First-principles data

YAG (Y3Al5O12) (Ia-3d); r2SCAN; isochoric heat capacity C$_{V}$ at T = 50 K 24 J/(mol K); isochoric heat capacity C$_{V}$ at T = 100 K 100 J/(mol K); isochoric heat capacity C$_{V}$ at T = 200 K 254 J/(mol K); isochoric heat capacity C$_{V}$ at T = 298 K 346 J/(mol K); isochoric heat capacity C$_{V}$ at T = 600 K 450 J/(mol K); isochoric heat capacity C$_{V}$ at T = 1000 K 480 J/(mol K); vs experimental value: heat capacity = 350 J/(mol K) (cubic)
orthorhombic DyWB$_{4}$ (Pbam); r2SCAN; isochoric heat capacity C$_{V}$ at T = 50 K 13.2 J/(mol K); isochoric heat capacity C$_{V}$ at T = 100 K 35.4 J/(mol K); isochoric heat capacity C$_{V}$ at T = 200 K 70.8 J/(mol K); isochoric heat capacity C$_{V}$ at T = 298 K 97.8 J/(mol K); isochoric heat capacity C$_{V}$ at T = 600 K 132.0 J/(mol K); isochoric heat capacity C$_{V}$ at T = 1000 K 142.8 J/(mol K)
monoclinic Cu$_{2}$CdGeTe$_{3}$S (Cm); r2SCAN+rVV10; isochoric heat capacity C$_{V}$ at T = 50 K 81.6 J/(mol K); isochoric heat capacity C$_{V}$ at T = 100 K 141.6 J/(mol K); isochoric heat capacity C$_{V}$ at T = 200 K 180.0 J/(mol K); isochoric heat capacity C$_{V}$ at T = 298 K 190.4 J/(mol K); isochoric heat capacity C$_{V}$ at T = 600 K 196.8 J/(mol K); isochoric heat capacity C$_{V}$ at T = 1000 K 198.4 J/(mol K)
trigonal MgZnNiF$_{6}$ (P-31c); r2SCAN+U; isochoric heat capacity C$_{V}$ at T = 50 K 22.5 J/(mol K); isochoric heat capacity C$_{V}$ at T = 100 K 77.4 J/(mol K); isochoric heat capacity C$_{V}$ at T = 200 K 154.8 J/(mol K); isochoric heat capacity C$_{V}$ at T = 298 K 187.2 J/(mol K); isochoric heat capacity C$_{V}$ at T = 600 K 214.2 J/(mol K); isochoric heat capacity C$_{V}$ at T = 1000 K 220.5 J/(mol K)
tetragonal MnGaAlSe$_{4}$ (I-4); r2SCAN+rVV10; isochoric heat capacity C$_{V}$ at T = 50 K 55.3 J/(mol K); isochoric heat capacity C$_{V}$ at T = 100 K 106.4 J/(mol K); isochoric heat capacity C$_{V}$ at T = 200 K 148.4 J/(mol K); isochoric heat capacity C$_{V}$ at T = 298 K 161.7 J/(mol K); isochoric heat capacity C$_{V}$ at T = 600 K 171.5 J/(mol K); isochoric heat capacity C$_{V}$ at T = 1000 K 173.6 J/(mol K)
rhombohedral Na$_{3}$Tl$_{3}$GeI$_{8}$ (R-3m); r2SCAN+rVV10; isochoric heat capacity C$_{V}$ at T = 50 K 260 J/(mol K); isochoric heat capacity C$_{V}$ at T = 100 K 334 J/(mol K); isochoric heat capacity C$_{V}$ at T = 200 K 363 J/(mol K); isochoric heat capacity C$_{V}$ at T = 298 K 369 J/(mol K); isochoric heat capacity C$_{V}$ at T = 600 K 374 J/(mol K); isochoric heat capacity C$_{V}$ at T = 1000 K 374 J/(mol K)
half-Heusler ZrPdSn; r2SCAN; isochoric heat capacity C$_{V}$ at T = 50 K 21.6 J/(mol K); isochoric heat capacity C$_{V}$ at T = 100 K 50.4 J/(mol K); isochoric heat capacity C$_{V}$ at T = 200 K 67.2 J/(mol K); isochoric heat capacity C$_{V}$ at T = 298 K 71.4 J/(mol K); isochoric heat capacity C$_{V}$ at T = 600 K 73.8 J/(mol K); isochoric heat capacity C$_{V}$ at T = 1000 K 74.4 J/(mol K)
CdI2-type magnesium iodide (MgI2) (P-3m1); r2SCAN+rVV10; isochoric heat capacity C$_{V}$ at T = 50 K 36.9 J/(mol K); isochoric heat capacity C$_{V}$ at T = 100 K 57.9 J/(mol K); isochoric heat capacity C$_{V}$ at T = 200 K 69.3 J/(mol K); isochoric heat capacity C$_{V}$ at T = 298 K 72.3 J/(mol K); isochoric heat capacity C$_{V}$ at T = 600 K 74.1 J/(mol K); isochoric heat capacity C$_{V}$ at T = 1000 K 74.7 J/(mol K); vs experimental value: heat capacity = 74.85 J/(mol K) (298.15 K)
triclinic FeMo$_{2}$O$_{8}$(O$_{2}$) (P-1); r2SCAN+rVV10; isochoric heat capacity C$_{V}$ at T = 50 K 48 J/(mol K); isochoric heat capacity C$_{V}$ at T = 100 K 113 J/(mol K); isochoric heat capacity C$_{V}$ at T = 200 K 199 J/(mol K); isochoric heat capacity C$_{V}$ at T = 298 K 243 J/(mol K); isochoric heat capacity C$_{V}$ at T = 600 K 294 J/(mol K); isochoric heat capacity C$_{V}$ at T = 1000 K 312 J/(mol K)
orthorhombic BaZn$_{2}$(BO$_{3}$)$_{2}$ (P2$_{1}$2$_{1}$2$_{1}$); r2SCAN; isochoric heat capacity C$_{V}$ at T = 50 K 46 J/(mol K); isochoric heat capacity C$_{V}$ at T = 100 K 94 J/(mol K); isochoric heat capacity C$_{V}$ at T = 200 K 151 J/(mol K); isochoric heat capacity C$_{V}$ at T = 298 K 185 J/(mol K); isochoric heat capacity C$_{V}$ at T = 600 K 238 J/(mol K); isochoric heat capacity C$_{V}$ at T = 1000 K 258 J/(mol K)
orthorhombic BaAg$_{2}$TiO$_{4}$ (I222); r2SCAN; isochoric heat capacity C$_{V}$ at T = 50 K 60.8 J/(mol K); isochoric heat capacity C$_{V}$ at T = 100 K 104.0 J/(mol K); isochoric heat capacity C$_{V}$ at T = 200 K 147.2 J/(mol K); isochoric heat capacity C$_{V}$ at T = 298 K 168.0 J/(mol K); isochoric heat capacity C$_{V}$ at T = 600 K 189.6 J/(mol K); isochoric heat capacity C$_{V}$ at T = 1000 K 196.0 J/(mol K)
B1 potassium fluoride (KF); r2SCAN; isochoric heat capacity C$_{V}$ at T = 50 K 13.0 J/(mol K); isochoric heat capacity C$_{V}$ at T = 100 K 31.6 J/(mol K); isochoric heat capacity C$_{V}$ at T = 200 K 44.0 J/(mol K); isochoric heat capacity C$_{V}$ at T = 298 K 47.0 J/(mol K); isochoric heat capacity C$_{V}$ at T = 600 K 49.2 J/(mol K); isochoric heat capacity C$_{V}$ at T = 1000 K 49.6 J/(mol K); vs experimental value: heat capacity = 48.97 J/(mol K) (B1, 298 K)
monoclinic ZnMnF$_{4}$ (P2$_{1}$/c); r2SCAN+U; isochoric heat capacity C$_{V}$ at T = 50 K 25.2 J/(mol K); isochoric heat capacity C$_{V}$ at T = 100 K 67.2 J/(mol K); isochoric heat capacity C$_{V}$ at T = 200 K 113.4 J/(mol K); isochoric heat capacity C$_{V}$ at T = 298 K 130.8 J/(mol K); isochoric heat capacity C$_{V}$ at T = 600 K 144.6 J/(mol K); isochoric heat capacity C$_{V}$ at T = 1000 K 147.6 J/(mol K)
cubic SrCu$_{3}$Sn$_{4}$O$_{12}$ (Im-3); r2SCAN; isochoric heat capacity C$_{V}$ at T = 50 K 48 J/(mol K); isochoric heat capacity C$_{V}$ at T = 100 K 156 J/(mol K); isochoric heat capacity C$_{V}$ at T = 200 K 308 J/(mol K); isochoric heat capacity C$_{V}$ at T = 298 K 386 J/(mol K); isochoric heat capacity C$_{V}$ at T = 600 K 464 J/(mol K); isochoric heat capacity C$_{V}$ at T = 1000 K 486 J/(mol K)
tau-Ti$_{3}$Co$_{20}$B$_{6}$; r2SCAN; isochoric heat capacity C$_{V}$ at T = 50 K 64 J/(mol K); isochoric heat capacity C$_{V}$ at T = 100 K 273 J/(mol K); isochoric heat capacity C$_{V}$ at T = 200 K 510 J/(mol K); isochoric heat capacity C$_{V}$ at T = 298 K 606 J/(mol K); isochoric heat capacity C$_{V}$ at T = 600 K 690 J/(mol K); isochoric heat capacity C$_{V}$ at T = 1000 K 710 J/(mol K)
tetragonal BaMg$_{2}$F$_{6}$ (P4/mmm); r2SCAN; isochoric heat capacity C$_{V}$ at T = 50 K 32.4 J/(mol K); isochoric heat capacity C$_{V}$ at T = 100 K 91.8 J/(mol K); isochoric heat capacity C$_{V}$ at T = 200 K 162.9 J/(mol K); isochoric heat capacity C$_{V}$ at T = 298 K 191.7 J/(mol K); isochoric heat capacity C$_{V}$ at T = 600 K 215.1 J/(mol K); isochoric heat capacity C$_{V}$ at T = 1000 K 221.4 J/(mol K)
orthorhombic Ca$_{5}$As$_{4}$ (Cmce); r2SCAN+rVV10; isochoric heat capacity C$_{V}$ at T = 50 K 66.6 J/(mol K); isochoric heat capacity C$_{V}$ at T = 100 K 150.3 J/(mol K); isochoric heat capacity C$_{V}$ at T = 200 K 200.7 J/(mol K); isochoric heat capacity C$_{V}$ at T = 298 K 213.3 J/(mol K); isochoric heat capacity C$_{V}$ at T = 600 K 221.4 J/(mol K); isochoric heat capacity C$_{V}$ at T = 1000 K 223.2 J/(mol K)
orthorhombic Ca$_{2}$TiO$_{4}$ (Fddd); r2SCAN; isochoric heat capacity C$_{V}$ at T = 50 K 17.5 J/(mol K); isochoric heat capacity C$_{V}$ at T = 100 K 58.8 J/(mol K); isochoric heat capacity C$_{V}$ at T = 200 K 110.6 J/(mol K); isochoric heat capacity C$_{V}$ at T = 298 K 135.8 J/(mol K); isochoric heat capacity C$_{V}$ at T = 600 K 162.4 J/(mol K); isochoric heat capacity C$_{V}$ at T = 1000 K 170.1 J/(mol K)
tetragonal PdAu$_{2}$O$_{4}$ (P4/ncc); r2SCAN; isochoric heat capacity C$_{V}$ at T = 50 K 26.6 J/(mol K); isochoric heat capacity C$_{V}$ at T = 100 K 64.4 J/(mol K); isochoric heat capacity C$_{V}$ at T = 200 K 109.2 J/(mol K); isochoric heat capacity C$_{V}$ at T = 298 K 134.4 J/(mol K); isochoric heat capacity C$_{V}$ at T = 600 K 161.7 J/(mol K); isochoric heat capacity C$_{V}$ at T = 1000 K 170.1 J/(mol K)
tetragonal Mn$_{2}$ZrGe$_{4}$O$_{12}$ (P4/nbm); r2SCAN+U; isochoric heat capacity C$_{V}$ at T = 50 K 46 J/(mol K); isochoric heat capacity C$_{V}$ at T = 100 K 141 J/(mol K); isochoric heat capacity C$_{V}$ at T = 200 K 272 J/(mol K); isochoric heat capacity C$_{V}$ at T = 298 K 346 J/(mol K); isochoric heat capacity C$_{V}$ at T = 600 K 431 J/(mol K); isochoric heat capacity C$_{V}$ at T = 1000 K 458 J/(mol K)
orthorhombic Rb$_{2}$PtS$_{2}$ (Immm); r2SCAN+rVV10; isochoric heat capacity C$_{V}$ at T = 50 K 51.5 J/(mol K); isochoric heat capacity C$_{V}$ at T = 100 K 84.0 J/(mol K); isochoric heat capacity C$_{V}$ at T = 200 K 109.0 J/(mol K); isochoric heat capacity C$_{V}$ at T = 298 K 117.0 J/(mol K); isochoric heat capacity C$_{V}$ at T = 600 K 122.5 J/(mol K); isochoric heat capacity C$_{V}$ at T = 1000 K 124.0 J/(mol K)
monoclinic iron(II) dihydrogen diphosphate (FeH2P2O7) (C2/c); r2SCAN+U; isochoric heat capacity C$_{V}$ at T = 50 K 26 J/(mol K); isochoric heat capacity C$_{V}$ at T = 100 K 71 J/(mol K); isochoric heat capacity C$_{V}$ at T = 200 K 128 J/(mol K); isochoric heat capacity C$_{V}$ at T = 298 K 168 J/(mol K); isochoric heat capacity C$_{V}$ at T = 600 K 234 J/(mol K); isochoric heat capacity C$_{V}$ at T = 1000 K 266 J/(mol K)
hexagonal cadmium selenide (CdSe) (P6$_{3}$/m); r2SCAN+rVV10; isochoric heat capacity C$_{V}$ at T = 50 K 23.6 J/(mol K); isochoric heat capacity C$_{V}$ at T = 100 K 38.0 J/(mol K); isochoric heat capacity C$_{V}$ at T = 200 K 46.2 J/(mol K); isochoric heat capacity C$_{V}$ at T = 298 K 48.2 J/(mol K); isochoric heat capacity C$_{V}$ at T = 600 K 49.4 J/(mol K); isochoric heat capacity C$_{V}$ at T = 1000 K 49.8 J/(mol K); vs experimental value: CdSe (wurtzite (α), P63mc): heat capacity = 49.43 J/(mol K) (298.15 K)
trigonal WTeSe (P-3m1); r2SCAN+rVV10; isochoric heat capacity C$_{V}$ at T = 50 K 21.0 J/(mol K); isochoric heat capacity C$_{V}$ at T = 100 K 47.4 J/(mol K); isochoric heat capacity C$_{V}$ at T = 200 K 65.7 J/(mol K); isochoric heat capacity C$_{V}$ at T = 298 K 70.5 J/(mol K); isochoric heat capacity C$_{V}$ at T = 600 K 73.8 J/(mol K); isochoric heat capacity C$_{V}$ at T = 1000 K 74.4 J/(mol K)